crystal & space group & functional & result \\
\hline
FeCr$_{3}$S$_{6}$ & No. 148 & DFT (r2SCAN) & volume of the conventional unit cell (hexagonal axes) 527.7 Å³; number of atoms in the cell 30 \\
bismuth phosphate & No. 31 & DFT (r2SCAN) & volume of the conventional unit cell 161.8 Å³; number of atoms in the cell 12 \\
Ru$_{2}$AgCu$_{3}$ & No. 38 & HISS & volume of the conventional unit cell 162.0 Å³; number of atoms in the cell 12; volume per atom 13.50 Å³ \\
MgAu2Ga & P63/mmc & DFT (r2SCAN) & volume of the conventional unit cell 144.7 Å³; number of atoms in the cell 8 \\
Ce$_{2}$Ru$_{5}$Si$_{4}$ & No. 69 & DFT (r2SCAN) & volume of the conventional unit cell (44 atoms) 754.2 Å³ \\
W$_{3}$SeO$_{12}$ & No. 25 & DFT (r2SCAN) & volume of the conventional unit cell (Z = 1) 215.2 Å³; volume per atom 13.45 Å³ \\
Y$_{2}$CoP & No. 38 & DFT (r2SCAN) & volume of the conventional unit cell 164.4 Å³; number of atoms in the cell 8 \\
CoNi$_{3}$Si$_{4}$ & No. 6 & GFN1-xTB (tight binding) & volume of the conventional unit cell 106.4 Å³; number of atoms in the cell 8 \\
TlGdW$_{2}$O$_{8}$ & No. 15 & r2SCAN+U & volume of the conventional unit cell (Z = 4) 651.8 Å³ \\
NiCo$_{2}$TiO$_{6}$ & No. 146 & DFT (r2SCAN) & volume of the conventional unit cell (hexagonal axes, Z = 3) 283.5 Å³ \\
C$_{18}$H$_{12}$N$_{4}$ & No. 2 & HSE06+D3 & volume of the conventional unit cell 368.2 Å³; number of formula units Z 1 \\
NaAgF$_{2}$ & No. 156 & vdW-DF2 & volume of the conventional unit cell (12 atoms) 177.4 Å³; volume per atom 14.79 Å³ \\
GaAl$_{2}$P$_{3}$ & No. 156 & GFN1-xTB (tight binding) & volume of the conventional unit cell (Z = 1) 130.6 Å³ \\
NaLiO$_{2}$ & No. 194 & SevenNet-0 (machine-learned potential) & volume of the conventional unit cell 85.89 Å³; number of formula units Z 2 \\
silicon ditelluride & No. 164 & vdW-DF-cx & volume of the conventional unit cell 80.37 Å³; number of formula units Z 1 \\
KScSn2O6 & C2/m & DFT (r2SCAN) & volume of the conventional unit cell 593.2 Å³; number of formula units Z 4; volume per atom 14.83 Å³ \\
Mo2RuNi & Cmmm & MACE-MPA-0 (machine-learned potential) & volume of the conventional unit cell (Z = 2) 112.3 Å³ \\
SrAl$_{2}$TiO$_{6}$ & No. 15 & rigid-ion Morse (force field) & volume of the conventional unit cell 534.5 Å³; number of formula units Z 4; volume per atom 13.36 Å³ \\
lanthanum monosilicide & No. 63 & DFT (PBE) & volume of the conventional unit cell 409.1 Å³; number of formula units Z 8; volume per atom 25.57 Å³ \\
FePt$_{2}$Cu & No. 139 & DFT (r2SCAN) & volume of the conventional unit cell 109.5 Å³; number of atoms in the cell 8; volume per atom 13.69 Å³ \\
BaPdSnSi$_{2}$ & No. 107 & DFT (PBEsol) & volume of the conventional unit cell 217.6 Å³; number of atoms in the cell 10 \\
EuSe & Pm-3m & r2SCAN+rVV10 & volume of the conventional unit cell 50.92 Å³; number of formula units Z 1 \\
Ga$_{7}$NAs$_{6}$ & No. 146 & DFT (r2SCAN) & volume of the conventional unit cell (hexagonal axes, 42 atoms) 867.6 Å³ \\
NaAgZn$_{2}$Cl$_{6}$ & No. 15 & r2SCAN+rVV10 & volume of the conventional unit cell (Z = 4) 945.6 Å³; volume per atom 23.64 Å³ \\
Cu$_{3}$Si$_{2}$ & No. 166 & DFT (r2SCAN) & volume of the conventional unit cell (hexagonal axes, 15 atoms) 182.8 Å³ \\
Mg$_{4}$SeTe$_{3}$ & No. 156 & RPBE & volume of the conventional unit cell 273.9 Å³; number of formula units Z 1; volume per atom 34.24 Å³ \\
ZrMoO$_{5}$ & No. 107 & DFT (r2SCAN) & volume of the conventional unit cell (14 atoms) 271.9 Å³ \\
Mg$_{2}$HfZr$_{3}$N$_{6}$ & No. 12 & DFT (PBEsol) & volume of the conventional unit cell 271.7 Å³; number of formula units Z 2; volume per atom 11.32 Å³ \\
NaRbS$_{4}$Sb$_{2}$ & C2 & r2SCANh+SOC & volume of the conventional unit cell 467.3 Å³; number of formula units Z 2 \\
MoPtAl2 & P4/mmm & hybrid DFT (HSE06) & volume of the conventional unit cell (4 atoms) 58.33 Å³ \\
Y$_{3}$PtAl$_{3}$Si$_{2}$ & No. 189 & DFT (PBEsol) & volume of the conventional unit cell 170.1 Å³; number of formula units Z 1 \\
K3NbSe4 & I-43m & r2SCAN+rVV10 & volume of the conventional unit cell 501.0 Å³; number of formula units Z 2 \\